r2SCAN+U predicts that SnCrO$_{4}$ (C2/m) has an E$_{VBM}$ − E$_{VBM}$(opposite spin) of 0.48 eV and an E$_{CBM}$(opposite spin) − E$_{CBM}$ of 2.06 eV. HSE06 predicts that V$_{4}$MgO$_{8}$ (Pm) has a calculated bandgap energy of 1.38 eV. HSE06 + SOC gives electron carriers in 4H-ZnSe a maximum S²σ/τ at 300 K of 1.5 ×10¹⁰ W/(m K² s), a maximum S²σ/τ at 600 K of 4.1 ×10¹⁰ W/(m K² s) and a maximum S²σ/τ at 900 K of 7.3 ×10¹⁰ W/(m K² s). PET-OMat-S (machine-learned potential) predicts that ordered CoAl$_{0.5}$Ga$_{0.5}$Ge (P2$_{1}$/c) (2 + 2 superlattice) has an atomic volume of 14.8 Å3/atom. r2SCAN gives Cd2Zn3Te5 (R3m) an electron effective mass of 0.10 m₀. r2SCAN gives Na2Mn2VSe6 (C2/m) a saturation magnetisation μ_0M_s of 0.42 T and a degree of spin polarisation at the Fermi energy of 100 %. r2SCAN predicts that BiAg$_{2}$Ni$_{3}$ (P-6m2) has a frequency of the lowest Γ-point optical mode (negative values denote imaginary frequencies) of 23.88 cm-1. HSE06 predicts that C10H9NO6Zn (P-1) has a calculated min. direct gap of 4.67 eV and a calculated band gap with SOC of 4.61 eV. r2SCAN gives Al$_{5}$PtSc (P4/mmm) an E$_{f}$ of -0.67 eV per atom. r2SCAN+rVV10 gives Pnma SrZrO3(010) on C2/m Ga2O3(100) a work of interfacial separation of 1.96 J/m², a shortest nearest-neighbor distance across the interface of 1.99 Å and a dipole-induced potential shift at the interface of -1.45 eV. r2SCAN+rVV10 gives a NaF (100) [Fm-3m]/RuSi (100) [P2$_{1}$3] junction a work of interfacial separation of 0.751 J/m², a shortest nearest-neighbor distance across the interface of 2.34 Å and a dipole-induced potential shift at the interface of -1.44 eV. r2SCAN predicts that PuLiOTe (P4/nmm) has a number of 5s electrons per tellurium atom in filled states of 1.7, a normalized first moment of the occupied Te 5s projected density of states about the VBM of -11.40 eV, a number of 5p electrons per tellurium atom in filled states of 4.9 and a normalized first moment of the occupied Te 5p projected density of states about the VBM of -2.90 eV.